DFT results

Calculations on IrLaC2 in P41, No. 76 with r2SCAN+rVV10 yield a unit cell volume (Z = 4) of 241.4 Å³ and a volume per atom of 15.09 Å³.
With PET-OMat-S (machine-learned potential), we obtain for CsMgBr3 in P63/mmc a cell volume V of 351.3 Å³, a number of atoms in the cell of 10 and a volume per atom of 35.13 Å³.